Computed values

- SrCeO3 (Pnma, no. 62): AMSET (on r2SCAN's bands) photodiode electron mobility μn 0.3 cm²/Vs, photodiode hole mobility μh 3.7 cm²/Vs